Calculated properties

PBEsol gives LuTaSe₄ (C2/c, #15) a bulk modulus of 71 GPa.
r2SCAN+rVV10 predicts that Nb₃Se₅Cl₇ (P2₁/m, #11) has a bulk modulus of 20 GPa.
r2SCAN predicts that Ta₂MoPd (P4/mmm, #123) has a bulk modulus of 226 GPa.
r2SCAN gives YAlGe₂ (I4/mmm, #139) a bulk modulus of 67 GPa.